Calculated properties

## InGa5TeS5 (Cm)
r²SCAN+D3(BJ) results
unit cell volume: 575.4 Å³
number of formula units Z: 2

## trigonal In3PAs2 (P-3m1, No. 164)
DFT (PBEsol) results
unit cell volume (Z = 1): 131.0 Å³